Simulation summary

Task: estimate the r²SCAN result for GaTaO4 [I41md] (remark: signs depend on the cell's orientation).
Answer: e15 coefficient -0.41 C/m2, e31 coefficient -0.24 C/m2 and e33 coefficient -0.91 C/m2

Q: What does r²SCAN give for NiAs-type BaO [P63/mmc]?
A: The B0 is 74 GPa.
Experiment gives BaO (halite, Fm-3m) a bulk modulus of 66.2 GPa (298 K, isothermal, K' fixed at 5.7).

Task: estimate the r²SCAN result for NiMgPr4 (110) [F-43m] (ISPIN = 1).
Answer: surface energy σ 0.96 J/m^2

Q: What does r²SCAN give for Pd3Se8 [R-3]?
A: The ρλ along the worst axis is 24.9 ×10⁻¹⁶ Ω m².

Task: estimate the GGA-PBEsol result for gamma-manganese selenide (10-10) (7.2-Å-thick slab) (remark: not the ground state; doubtful: the k-mesh, or the interpolation on it, may be too coarse).
Answer: magnetic moment per atom 2.47 Bohr magnetons per atom

Q: What does r2SCAN+D3(BJ) give for ZrClBr2 [Ama2]?
A: The E_f is -1.89 eV atom⁻¹.

Q: What does r²SCAN give for AlWC2 [P3m1]?
A: The E_f is 0.21 eV atom⁻¹.

Q: What does r²SCAN give for YPt2Au [I-4m2]?
A: The E_f is -0.91 eV atom⁻¹.

Task: estimate the r²SCAN result for AgCs3F5 [P4/mbm].
Answer: average atomic basin volume of cesium from Bader analysis 34.7 Å³, average atomic basin volume of silver from Bader analysis 20.6 Å³ and average atomic basin volume of fluorine from Bader analysis 17.1 Å³

Q: What does r²SCAN give for Ca2TeF2 [I4/mmm] (at a temperature of 600 K)?
A: The intragranular κ_lat along the a axis (grain size 100 nm) is 1.9 W/(m K), the b-axis lattice thermal conductivity of a single 100 nm grain is 1.9 W/(m K) and the intragranular κ_lat along the c axis (grain size 100 nm) is 1.1 W/(m K).

Q: What does r2SCAN+rVV10 give for a neutral Y-site vacancy (V_{Y}) in rock-salt yttrium monotelluride (yttrium chemical potential at its upper limit)?
A: The energy of formation with atoms fixed at their unrelaxed positions is 0.28 eV.

Task: estimate the r²SCAN result for SnCuYS3 [Ama2].
Answer: highest polar LO phonon frequency 313 cm⁻¹

Task: estimate the MACE-MPA-0 (machine-learned potential) result for InIr4Ca2Ge3 [P-4m2].
Answer: lowest zone-center optical phonon frequency (negative if imaginary) 41.65 cm⁻¹

Task: estimate the r²SCAN result for Hf2Ni3Al [P63/mmc].
Answer: bare Drude plasma energy 3.32 eV, lowest unscreened intraband plasma energy over electric-field directions 3.10 eV, energy of the lowest plasmon mode 18.24 eV, −ε′/ε″ (633 nm) 0.04, αs (opaque sample) 38 % and visible light transmittance of a 10 nm film 19 %

Task: estimate the r2SCAN+rVV10 result for TiCsSe2S [P-1].
Answer: CBM effective mass 1.90 m_e

Q: What does GGA-PBEsol give for NiCoV2Si2 [P-4m2] ((001)-plane biaxial strain: -1%)?
A: The strain along the (001) plane normal is 0.920 %.

Task: estimate the PET-OMat-S+D3(BJ) (machine-learned potential) result for Mg2Cd2SSe3 [P3m1].
Answer: mean atomic volume 26.4 Å³ per atom

Task: estimate the GGA-PBEsol result for Al2FeHf4O [P-3m1].
Answer: density ρ 10.64 g cm⁻³, average distance from each atom to its closest neighbor 2.519 Å, a-axis lattice constant 3.120 Å, c lattice constant 15.55 Å and average distance from the Hf site to the atoms in its nearest-neighbour shell 2.803 Å

Task: estimate the PET-OMat-S (machine-learned potential) result for InPt6Sb [P4/mmm].
Answer: C44 55.80 GPa, polycrystalline Poisson's ratio ν (Hill average) 0.386, longitudinal wave velocity of the polycrystalline aggregate 3.758 km s⁻¹, S-wave velocity of the polycrystalline material 1.618 km s⁻¹ and Debye temperature (elastic) 212.7 K

Q: What does r²SCAN give for DyIrF7 [P21]?
A: The TC without 4f moments is 4.7 K, the mean-field ordering temperature excluding 4f moments is 8.1 K, the Curie-Weiss temperature ΘCW (4f moments not included) is 8.1 K, the magnon energy bandwidth is 9.4 meV, the spin wave stiffness D is 11 meV Å² and the magnetic exchange stiffness (Aex) is 0.03 pJ/m.

Task: estimate the HSE result for RbIn5S8 [C2/m].
Answer: calculated band gap Eg 2.39 eV

Task: estimate the r²SCAN result for Y4Ga5Si2 [P2/m].
Answer: ρλ along the worst axis 20.8 ×10⁻¹⁶ Ω m²

Task: estimate the r²SCAN result for Ga8Ni4Sc [I4/mmm].
Answer: Sc 3d PDOS at EF (states/eV/Sc atom) 0.74, Ni 3d PDOS at EF (states/eV/Ni atom) 0.45, Ga 4s PDOS at EF (states/eV/Ga atom) 0.044 and Ga 4p PDOS at EF (states/eV/Ga atom) 0.16

Task: estimate the r²SCAN result for pirquitasite (silver zinc tin sulfide) [I-4].
Answer: principal EFG component Vzz at the S site 11.3 ×10²¹ V/m², EFG asymmetry (S) 0.40, magnitude of e²qQ/h at the S site 18.9 MHz and highest NQR transition frequency for S 9.70 MHz

Task: estimate the r²SCAN result for KH4F5 [I41/a].
Answer: 298 K rms displacement ⟨u_c²⟩^(1/2) of potassium atoms 0.171 Å, root mean square atomic displacement (K, ⊥ c, 298 K) 0.180 Å, 298 K rms displacement ⟨u_c²⟩^(1/2) of hydrogen atoms 0.221 Å, root mean square atomic displacement (H, ⊥ c, 298 K) 0.216 Å, 298 K rms displacement ⟨u_c²⟩^(1/2) of fluorine atoms 0.210 Å and root mean square atomic displacement (F, ⊥ c, 298 K) 0.215 Å

Q: What does r²SCAN give for Zn8Zr [I4/mmm]?
A: The principal EFG component Vzz at the Zr site is -0.90 ×10²¹ V/m², the EFG asymmetry (Zr) is 0.00, the magnitude of e²qQ/h at the Zr site is 3.84 MHz and the highest NQR transition frequency for Zr is 1.15 MHz.

Q: What does r²SCAN give for ZnIr2Sc2 [C2/c]?
A: The magnitude of e²qQ/h at the Zn site is 28.0 MHz and the highest NQR transition frequency for Zn is 8.34 MHz.

Task: estimate the r²SCAN result for SnAuCa [Pnma].
Answer: Ca 3d PDOS at EF (states/eV/Ca atom) 0.25, Au 5d PDOS at EF (states/eV/Au atom) 0.073, Sn 5s PDOS at EF (states/eV/Sn atom) 0.023 and Sn 5p PDOS at EF (states/eV/Sn atom) 0.41

Q: What does r2SCAN with HSE06 band edges give for Mg on Te's site in MgTe2O5 [Pbcn] (in the growth that favours it most) (remark: further charges may be stable)?
A: The formation energy for EF in the middle of the band gap is 1.50 eV.

Task: estimate the r2SCAN+U result for Ti4Ce3LaO12 [Pm].
Answer: spin splitting between the valence band edges 3.37 eV and spin splitting between the conduction band edges 0.42 eV

Q: What does r2SCAN+rVV10 give for CsTeSe3 [P21/c]?
A: The smallest selenium–selenium separation d_min is 2.37 Å, the Te–Se nearest-neighbor distance is 2.63 Å and the Cs–Se nearest-neighbor distance is 3.62 Å.

Q: What does r²SCAN give for Al5CuSe8 [P-42m] (at a temperature of 300 K)?
A: The a-axis phonon thermal conductivity κph is 7.0 W/(m K), the κL,b is 7.0 W/(m K) and the κ_lat (c axis) is 4.1 W/(m K).